Calculated properties

Calculations on O₅TiW in C2/m with r2SCAN+rVV10 yield a formation energy of -2.71 eV/atom.
In experiments on VS (phase not stated), the formation enthalpy is -45 kcal/mol (298 K). With r²SCAN, we obtain for VS in P-6m2 a formation energy of -1.01 eV/atom.